DFT results

SCAN run on Heusler InNi2Zr (space group Fm-3m, No. 225) finished: cell volume V (16 atoms) = 242.9 Å³, volume per atom = 15.18 Å³
DFT-LDA run on orthorhombic O2SeSnTi (space group Pmm2, No. 25) finished: conventional cell volume = 81.41 Å³, number of atoms in the cell = 5
r2SCAN meta-GGA run on La2Cu4As2P (space group C2221) finished: volume of the unit cell (36 atoms) = 686.3 Å³, volume per atom = 19.06 Å³
MACE-MPA-0 (machine-learned potential) run on cubic FeNi (space group Pm-3m, No. 221) finished: unit cell volume (Z = 1) = 23.49 Å³, volume per atom = 11.75 Å³
vdW-DF3-opt1 run on cubic AlW (space group Fd-3m, No. 227) finished: conventional cell volume (Z = 8) = 240.0 Å³, volume per atom = 15.00 Å³
r2SCAN+U run on tetragonal CoLiNiO4 (space group P4122, No. 91) finished: volume of the conventional unit cell = 250.9 Å³, number of formula units Z = 4
r2SCAN meta-GGA run on hexagonal Ga3RhSn2Y3 (space group P-62m, No. 189) finished: unit cell volume (9 atoms) = 196.1 Å³
r2SCAN+U+rVV10 run on monoclinic Br6Fe2Na (space group C2, No. 5) finished: cell volume = 1094 Å³, number of formula units Z = 4, volume per atom = 30.38 Å³
DFT-LDA run on ScAg2Al (space group Fm-3m) finished: unit cell volume = 266.9 Å³, number of formula units Z = 4
DFT (PBEsol) run on BaSb2Ga2O7 (space group R32) finished: unit cell volume (hexagonal axes) = 644.2 Å³, number of formula units Z = 3
r2SCAN meta-GGA run on orthorhombic Cu6Ga4HfZn2 (space group Immm, No. 71) finished: volume of the conventional unit cell (26 atoms) = 353.6 Å³
r2SCAN+U+rVV10 run on monoclinic H3O5V2 (space group Cm, No. 8) finished: unit-cell volume = 170.4 Å³, number of formula units Z = 2
r2SCAN meta-GGA run on monoclinic C4DyNd (space group C2/m, No. 12) finished: volume of the conventional unit cell (12 atoms) = 177.8 Å³
DFT (PBEsol) run on CdHgTe2 (space group Pmm2) finished: unit-cell volume (12 atoms) = 412.0 Å³
DFT (PBEsol) run on rhombohedral AsBrCoZn (space group R3m, No. 160) finished: unit-cell volume (hexagonal axes) = 234.3 Å³, number of formula units Z = 3
DFT (PBEsol) run on cubic InLaMgSr (space group F-43m, No. 216) finished: volume of the conventional unit cell (Z = 4) = 498.1 Å³
r2SCAN-L run on chalcopyrite copper gallium diselenide finished: cell volume = 353.9 Å³, number of formula units Z = 4
HSE03 run on monoclinic MgO6RuSi2 (space group C2/m, No. 12) finished: volume of the conventional unit cell = 215.0 Å³, number of formula units Z = 2, volume per atom = 10.75 Å³
r2SCAN+rVV10 run on hexagonal AlBe2SbTe2 (space group P63mc, No. 186) finished: conventional cell volume = 889.2 Å³, number of atoms in the cell = 36
PET-MAD-S 1.6 (machine-learned potential) run on monoclinic Cd5SSe3Te2Zn (space group Pm, No. 6) finished: unit cell volume (Z = 1) = 350.2 Å³
r2SCAN meta-GGA run on tetragonal tin tungstate (space group I41/amd, No. 141) finished: unit cell volume (24 atoms) = 397.9 Å³
r2SCAN meta-GGA run on rhombohedral Au4CrZn3 (space group R-3m, No. 166) finished: unit cell volume (hexagonal axes, Z = 3) = 381.4 Å³
DFT (PBE) run on Hf2InC MAX phase (space group P63/mmc) finished: cell volume (8 atoms) = 142.6 Å³, volume per atom = 17.83 Å³
DFT (PBEsol) run on rhombohedral PbPtSTe (space group R3m, No. 160) finished: conventional cell volume (hexagonal axes, 12 atoms) = 283.0 Å³, volume per atom = 23.58 Å³
r2SCAN+U run on Cu9Ta16O48 (space group Fmmm) finished: unit-cell volume = 3422 Å³, number of atoms in the cell = 292
LAK run on rhombohedral KO2Rh (space group R-3m, No. 166) finished: volume of the unit cell (hexagonal axes) = 157.0 Å³, number of formula units Z = 3, volume per atom = 13.09 Å³
PET-MAD-S 1.6 (machine-learned potential) run on In4AlNSb4 (space group R3m) finished: conventional cell volume (hexagonal axes) = 895.4 Å³, number of formula units Z = 3, volume per atom = 29.85 Å³
r2SCAN+rVV10 run on orthorhombic In4PSb3 (space group Pmm2, No. 25) finished: cell volume = 257.1 Å³, number of atoms in the cell = 8
r2SCAN meta-GGA run on Ag2CuMgF6 (space group P21/c) finished: volume of the unit cell = 242.2 Å³, number of formula units Z = 2, volume per atom = 12.11 Å³
RPBE run on rhombohedral lithium nitrate (space group R-3c, No. 167) finished: cell volume V (hexagonal axes) = 328.1 Å³, number of atoms in the cell = 30, volume per atom = 10.94 Å³
r2SCAN meta-GGA run on monoclinic Cd2F8KRh (space group P2/m, No. 10) finished: unit cell volume = 176.5 Å³, number of formula units Z = 1, volume per atom = 14.71 Å³
r2SCAN meta-GGA run on tetragonal Al2PtRu (space group P4/mmm, No. 123) finished: cell volume V = 54.40 Å³, number of atoms in the cell = 4, volume per atom = 13.60 Å³